formula  symmetry  theory  result
monoclinic Y2LaCs3Se6  C2/m  r2SCAN+rVV10  field gradient Vzz (La) 5.30 ×10²¹ V/m²; field gradient's asymmetry (La) 0.07; quadrupole coupling size (La) 26.4 MHz; highest NQR line (La) 5.66 MHz; field gradient Vzz (Y) 1.41 ×10²¹ V/m²; field gradient's asymmetry (Y) 0.08
monoclinic BiBa5I5  C2/m  r2SCAN+rVV10  field gradient Vzz (Bi) 8.75 ×10²¹ V/m²; field gradient's asymmetry (Bi) 0.92; quadrupole coupling size (Bi) 89.3 MHz; highest NQR line (Bi) 13.8 MHz
PdMn3N antiperovskite  -  r2SCAN  field gradient Vzz (Mn) -6.99 ×10²¹ V/m²; field gradient's asymmetry (Mn) 0.00; quadrupole coupling size (Mn) 55.8 MHz; highest NQR line (Mn) 16.7 MHz; field gradient Vzz (N) -0.53 ×10²¹ V/m²; field gradient's asymmetry (N) 0.00
Li2RhPtCd2In2  P-4m2  r2SCAN  field gradient Vzz (Cd) -0.77 ×10²¹ V/m²; field gradient's asymmetry (Cd) 0.73; field gradient Vzz (In) -2.86 ×10²¹ V/m²; field gradient's asymmetry (In) 0.85; quadrupole coupling size (In) 53.4 MHz; highest NQR line (In) 8.36 MHz
monoclinic BiSnAu2  Pm  r2SCAN  field gradient Vzz (Sn) -4.03 ×10²¹ V/m²; field gradient's asymmetry (Sn) 0.91; field gradient Vzz (Bi) -2.82 ×10²¹ V/m²; quadrupole coupling size (Bi) 28.8 MHz; highest NQR line (Bi) 4.72 MHz
KCuCrF6  Pnma  r2SCAN+U  field gradient Vzz (K) 1.05 ×10²¹ V/m²; field gradient's asymmetry (K) 0.59; quadrupole coupling size (K) 1.53 MHz; highest NQR line (K) 0.806 MHz; field gradient Vzz (Cu) 25.9 ×10²¹ V/m²; field gradient's asymmetry (Cu) 0.33
monoclinic AsIO5  Cc  r2SCAN  field gradient Vzz (As) -1.91 ×10²¹ V/m²; field gradient's asymmetry (As) 0.24; quadrupole coupling size (As) 14.4 MHz; highest NQR line (As) 7.26 MHz; field gradient Vzz (I) -78.4 ×10²¹ V/m²; field gradient's asymmetry (I) 0.11
monoclinic C12H16K2MgN12O16  C2/m  r2SCAN+rVV10  field gradient Vzz (K) -1.33 ×10²¹ V/m²; field gradient's asymmetry (K) 0.46; quadrupole coupling size (K) 1.93 MHz; highest NQR line (K) 1.00 MHz; field gradient Vzz (Mg) -0.64 ×10²¹ V/m²; field gradient's asymmetry (Mg) 0.35
tetragonal AlZnIr2Co2V2  P-4m2  r2SCAN  field gradient Vzz (Co) 0.68 ×10²¹ V/m²; quadrupole coupling size (Co) 6.93 MHz; highest NQR line (Co) 1.45 MHz; field gradient Vzz (Zn) 0.18 ×10²¹ V/m²; field gradient's asymmetry (Zn) 0.00
Y2O2Se  I4/mmm  r2SCAN  field gradient Vzz (Se) -4.80 ×10²¹ V/m²; field gradient's asymmetry (Se) 0.00
YCo4Al  P-6m2  r2SCAN  field gradient Vzz (Y) 5.27 ×10²¹ V/m²; field gradient's asymmetry (Y) 0.00; field gradient Vzz (Al) -2.74 ×10²¹ V/m²; field gradient's asymmetry (Al) 0.00; quadrupole coupling size (Al) 9.72 MHz; highest NQR line (Al) 2.92 MHz
monoclinic PaLaRb2Se4  P2/m  r2SCAN+rVV10  field gradient Vzz (La) 4.14 ×10²¹ V/m²; field gradient's asymmetry (La) 0.31; quadrupole coupling size (La) 20.6 MHz; highest NQR line (La) 4.37 MHz
LaYMo2C3  Cm  r2SCAN  field gradient Vzz (La) -15.9 ×10²¹ V/m²; field gradient's asymmetry (La) 0.35; quadrupole coupling size (La) 79.2 MHz; highest NQR line (La) 16.8 MHz; field gradient Vzz (Y) -6.00 ×10²¹ V/m²; field gradient's asymmetry (Y) 0.60
rhombohedral ZnN2O6  R3  r2SCAN+rVV10  field gradient Vzz (Zn) -2.44 ×10²¹ V/m²; field gradient's asymmetry (Zn) 0.00; quadrupole coupling size (Zn) 7.20 MHz; highest NQR line (Zn) 2.16 MHz
monoclinic C12H17ClFNO  P21  r2SCAN+rVV10  field gradient Vzz (O) -16.6 ×10²¹ V/m²; field gradient's asymmetry (O) 0.94; quadrupole coupling size (O) 10.2 MHz; highest NQR line (O) 2.74 MHz; field gradient Vzz (N) 1.95 ×10²¹ V/m²; field gradient's asymmetry (N) 0.93
orthorhombic PdNiNb  Cmcm  r2SCAN  field gradient Vzz (Nb) 5.28 ×10²¹ V/m²; field gradient's asymmetry (Nb) 0.15; quadrupole coupling size (Nb) 40.8 MHz; highest NQR line (Nb) 6.79 MHz; field gradient Vzz (Ni) -1.51 ×10²¹ V/m²; field gradient's asymmetry (Ni) 0.32